Computed values

compound; space group; theory; result
rock-salt barium sulfide; -; r²SCAN+rVV10; "Bader volume averaged over Ba sites 27.8 Å^3; Bader volume averaged over S sites 37.5 Å^3"
orthorhombic TiAu5Zn4; Pmmm, orthorhombic; r²SCAN; "Bader volume averaged over Ti sites 10.6 Å^3; Bader volume averaged over Au sites 20.6 Å^3; Bader volume averaged over Zn sites 11.4 Å^3"
Ag3MoBr2Cl6; C2/m; r²SCAN+U+rVV10; "Bader volume averaged over Ag sites 18.1 Å^3; Bader volume averaged over Mo sites 13.6 Å^3; Bader volume averaged over Br sites 31.2 Å^3; Bader volume averaged over Cl sites 26.5 Å^3"
orthorhombic SbO(AsO4); P2_12_12_1, orthorhombic; r²SCAN; "Bader volume averaged over Sb sites 8.7 Å^3; Bader volume averaged over As sites 7.5 Å^3; Bader volume averaged over O sites 15.3 Å^3"